Calculated properties

Q: What does PBEsol give for F1 Fe1 O1 [Pmn2_1]?
A: The unit cell volume (Z = 2) is 63.42 Å³ and the volume per atom is 10.57 Å³.

Task: estimate the EAM (force field) result for Ag1 Mo4 Pt3 [Cmm2].
Answer: cell volume 260.4 Å³ and number of formula units Z 2